Computed values

CaSn2Bi (P4/mmm) by r²SCAN+rVV10 → absorption of a small sphere in water (400 to 700 nm) 12 μm²/μm³, absorption of a small sphere in water (700 to 1350 nm) 2.0 μm²/μm³
Sn$_{3}$Cd$_{2}$ZnV (C2/m) by DFT (PBEsol) (remark: not the ground state) → volume 22 Å³/atom
AuSc$_{2}$YO (P4/mmm) by DFT (r2SCAN) → interband ε2 (3 eV) 6.9, interband ε2 (5 eV) 8.1
K3ZnCl5 (I4/mcm) by r²SCAN+rVV10 → distance to the next valence band 0.03 eV
BaSr2Ga (I4/mmm) by DFT (r2SCAN) → formation energy -0.2 eV/atom
(11$\bar{2}$0) SnPbMgS$_{3}$ surface (P3m1), film 7.9 angstroms in thickness by PET-OMat-S (machine-learned potential) → surface energy 0.2 J/m2
Na2HoYS4 (P2/m) by DFT (r2SCAN) → volume 22 Å³/atom
MnCoNi2 (P4/mmm) by rSCAN → calculated band gap 0.0 eV
Zn$_{2}$Au$_{4}$AgSi (R$\bar{3}$m) by DFT (r2SCAN) → width of hyperbolic range 0.00 eV, mean interband ε2 from 800 to 2500 nm 51
VCaO$_{3}$ (P$\bar{1}$) by r²SCAN+U → elastic constant (C45) -1.9 GPa, elastic constant (C46) 27.5 GPa, elastic constant (C56) -0.5 GPa
CeCaRb$_{2}$S$_{4}$ (P2/m) by r²SCAN+rVV10 → distance to the next valence band 0.15 eV
TiFeF$_{6}$ (P$\bar{1}$) by r²SCAN+U shifted to the HSE06 gap → refractive index at 589 nm (at 43° from b) 1.63, refractive index at 589 nm (at 45° from a) 1.84, refractive index at 589 nm (at 46° from c) 1.92